| Compound | Symmetry | Case | Method | Remark | Result |
|---|---|---|---|---|---|
| rhombohedral Li2SrAg2P2 | R-3m | - | PBEsol | - | density of states within about 0.2 eV of the Fermi level 0.133 states/eV per atom; shear modulus (Hill average) 36.72 GPa; Young's modulus (Hill average) 91.96 GPa; elastic constant C11 145.6 GPa; elastic constant C12 52.27 GPa; elastic constant C13 21.22 GPa |
| tetragonal HfPdMn | I4mm | - | LDA | not the ground state | density of states within about 0.2 eV of the Fermi level 0.702 states/eV per atom; mean Fermi velocity 3.742 10⁵ m/s; spin polarisation near the Fermi level -6.84 %; largest spin moment on one atom 3.101 μB |
| orthorhombic CoPtGe8 | C222 | - | N12 | - | density of states within about 0.2 eV of the Fermi level 0.392 states/eV per atom |
| MoFe2Pt3 | P4/mmm | -1.6% biaxial strain in the (001) plane | PBEsol | - | density of states within about 0.2 eV of the Fermi level 0.704 states/eV per atom; spin polarisation near the Fermi level -8.09 %; largest spin moment on one atom 2.827 μB; mean in-plane stress, positive in tension -6.994 GPa |
| rhombohedral Pd3Pt2Fe3 | R-3m | - | r2SCAN | not the ground state | density of states within about 0.2 eV of the Fermi level 0.610 states/eV per atom; spin polarisation near the Fermi level -55.32 %; largest spin moment on one atom 3.345 μB |
| monoclinic Sn3Se4 | C2/m | - | r2SCAN+rVV10 | - | density of states within about 0.2 eV of the Fermi level 0.367 states/eV per atom |
| Ta8Si | I4/mmm | - | r2SCAN | - | density of states within about 0.2 eV of the Fermi level 0.782 states/eV per atom |
| orthorhombic distrontium cuprate (Sr2CuO3) | Immm | +2.4% biaxial strain in the (001) plane, other dimensions held | HSE06 | - | density of states within about 0.2 eV of the Fermi level 0.088 states/eV per atom; energy relative to the unstrained cell 10.90 meV/atom; mean in-plane stress, positive in tension 4.709 GPa |
| YMn2PbSi | I4mm | - | PBEsol | not the ground state | density of states within about 0.2 eV of the Fermi level 0.547 states/eV per atom; spin polarisation near the Fermi level -17.13 %; largest spin moment on one atom 2.194 μB; orbital moment of the most magnetic element 0.021 μB |
| ZrTaSnTe6 | Cm | - | r2SCAN | - | density of states within about 0.2 eV of the Fermi level 0.262 states/eV per atom |
| A15 V3Ge | - | +1.8% shear strain between [110] and [001] | r2SCAN | - | density of states within about 0.2 eV of the Fermi level 1.401 states/eV per atom; energy relative to the unstrained cell 0.523 meV/atom; shear stress 0.839 GPa |
| trigonal Pt2CuB | P-3m1 | - | mBEEF | - | density of states within about 0.2 eV of the Fermi level 0.200 states/eV per atom; mean Fermi velocity 7.831 10⁵ m/s |
| SrAgO2 | P4/mmm | -0.8% uniaxial strain along [001] | PBEsol | - | density of states within about 0.2 eV of the Fermi level 0.159 states/eV per atom; mean Fermi velocity 8.061 10⁵ m/s; energy relative to the unstrained cell 0.390 meV/atom; uniaxial stress, positive in tension -1.080 GPa |
| monoclinic Sc2CrS4 | C2/m | - | PBEsol | - | density of states within about 0.2 eV of the Fermi level 0.438 states/eV per atom; spin polarisation near the Fermi level 28.10 %; shear modulus (Hill average) 46.90 GPa; Young's modulus (Hill average) 109.7 GPa; largest spin moment on one atom 2.591 μB; Poisson's ratio (Hill average) 0.169 |
| Pt5ZnP | P4/mmm | - | OFR2 | - | density of states within about 0.2 eV of the Fermi level 0.440 states/eV per atom |
| BaMgCuAs2 | I-4m2 | - | HSE06 | doubtful: it relaxed to a cell whose proportions differ from the given one's by over 8% | density of states within about 0.2 eV of the Fermi level 0.416 states/eV per atom; shear modulus (Hill average) 28.29 GPa; Young's modulus (Hill average) 71.87 GPa; elastic constant C11 112.0 GPa; elastic constant C12 22.00 GPa; elastic constant C13 36.77 GPa |
| orthorhombic Mn5FeCo6 | Cmmm | (010) facet, 11.9 Å film | r2SCAN+rVV10 | - | density of states within about 0.2 eV of the Fermi level 0.715 states/eV per atom; spin polarisation near the Fermi level 38.26 %; largest spin moment on one atom 3.659 μB |
| hexagonal dihafnium sulfide (Hf2S) | P63/mmc | +1.5% biaxial strain in the (0001) plane | PBEsol | - | density of states within about 0.2 eV of the Fermi level 0.385 states/eV per atom; energy relative to the unstrained cell 5.697 meV/atom; mean in-plane stress, positive in tension 3.359 GPa |
| MoCo3 | I4/mmm | - | r2SCAN | - | density of states within about 0.2 eV of the Fermi level 0.692 states/eV per atom; mean Fermi velocity 3.354 10⁵ m/s; spin polarisation near the Fermi level -25.57 %; largest spin moment on one atom 1.423 μB |
| rhombohedral BaPdZn2 | R3m | (11-20) facet, 8.8 Å film | rev-vdW-DF2 | - | density of states within about 0.2 eV of the Fermi level 0.599 states/eV per atom |
| AuIn | I41/amd | - | PBEsol | - | density of states within about 0.2 eV of the Fermi level 0.397 states/eV per atom; mean Fermi velocity 10.18 10⁵ m/s |
| hexagonal ZnNi5 | P-62m | on the lattice of MgNi5 | MS-PBEl | - | density of states within about 0.2 eV of the Fermi level 1.051 states/eV per atom; spin polarisation near the Fermi level -61.39 %; largest spin moment on one atom 0.620 μB |
| orthorhombic ordered YP0.25Sb0.75 | Cmmm | on the lattice of Sc4PSb3 | HSE06 | - | density of states within about 0.2 eV of the Fermi level 0.107 states/eV per atom |
| tetragonal SrPt2ZnCd | I-4m2 | - | optPBE-vdW | - | density of states within about 0.2 eV of the Fermi level 0.389 states/eV per atom |